DFT results

Compound, Symmetry, Functional, Result
GaIn2As3, #44, LDA, unit cell volume 308.7 Å³; number of atoms in the cell 12
SrBa4O5, #139, rigid-ion Morse (force field), volume of the unit cell 402.0 Å³; number of atoms in the cell 20
Ga2PdCaGe, #107, GGA-PBEsol, volume of the unit cell 189.6 Å³; number of formula units Z 2
YScO2(O2), P21/m, r²SCAN, unit cell volume (12 atoms) 141.0 Å³
Mn3B, #166, r²SCAN, unit-cell volume (hexagonal axes) 219.2 Å³; number of atoms in the cell 12
CsLiNbCl6, P-31c, r2SCAN+rVV10, unit-cell volume 554.6 Å³; number of formula units Z 2
MgCN2, C2/m, LDA, conventional cell volume 84.72 Å³; number of atoms in the cell 8
YSrF5, #15, r²SCAN, unit-cell volume (Z = 4) 380.4 Å³; volume per atom 13.58 Å³
AlBe2La, #160, r²SCAN, unit-cell volume (hexagonal axes) 221.0 Å³; number of atoms in the cell 12
Ta3MoW2C3, P3m1, MACE-MPA-0 (machine-learned potential), volume of the conventional unit cell 118.5 Å³; number of formula units Z 1
CuAgZr, #187, r2SCAN+rVV10, cell volume (Z = 1) 50.02 Å³
GeB2S4, #66, r²SCAN, conventional cell volume 476.8 Å³; number of formula units Z 4